Simulation summary

Within DFT-PBEsol, cubic AlAs is found to have a unit-cell volume of 183.2 Å³, a number of atoms in the cell of 8 and a volume per atom of 22.90 Å³.
Within r2SCAN+D3(BJ), Hf₂S₁₀Sn₃ in #164 is found to have a unit cell volume (15 atoms) of 341.2 Å³.
Within DFT-r2SCAN, YMoN3 in Pmc21 is found to have a volume of the unit cell of 130.2 Å³ and a number of formula units Z of 2.
OSeSi in #24 was studied in DFT-r2SCAN, where its unit cell volume equals 248.2 Å³ and its number of atoms in the cell equals 12.
Ca₂MnO₃ in #70 was studied in DFT-HSE06, where its volume of the conventional unit cell equals 1225 Å³ and its number of atoms in the cell equals 96.
ZrIrPdSn in F-43m was studied in DFT-r2SCAN, where its unit cell volume (16 atoms) equals 282.2 Å³.
AsPtSb in #198 was studied in DFT-PBE, where its volume of the conventional unit cell equals 251.2 Å³ and its number of formula units Z equals 4.
TiRh2Al3 in P4/mmm was studied in DFT-HSE06, where its unit cell volume equals 84.46 Å³ and its number of formula units Z equals 1.
Within DFT-r2SCAN, Na16W7TeO32 in P-43m is found to have a cell volume V (Z = 1) of 752.1 Å³.
Within DFT (LDA), GaInPSb in #25 is found to have a cell volume V of 105.5 Å³ and a number of formula units Z of 1.
Within MS0, AsCaNa in #216 is found to have a volume of the unit cell (12 atoms) of 332.5 Å³ and a volume per atom of 27.71 Å³.
Cd₃OS₂ in #9 was studied in MACE-MPA-0 (machine-learned potential), where its unit cell volume equals 542.0 Å³, its number of atoms in the cell equals 24 and its volume per atom equals 22.58 Å³.
AgHg2BS4 in Pmn21 was studied in DFT-r2SCAN, where its cell volume equals 333.1 Å³, its number of formula units Z equals 2 and its volume per atom equals 20.82 Å³.
Hf₃O₈V in #12 was studied in SevenNet-l3i5 (machine-learned potential), where its cell volume equals 290.7 Å³ and its number of atoms in the cell equals 24.
Cu₂GeS₂SeTeZn in #8 was studied in DFT-PBEsol, where its cell volume V (16 atoms) equals 334.3 Å³.
Within DFT-r2SCAN, CuIIn₂Se₃ in #8 is found to have a unit cell volume of 406.1 Å³, a number of atoms in the cell of 14 and a volume per atom of 29.01 Å³.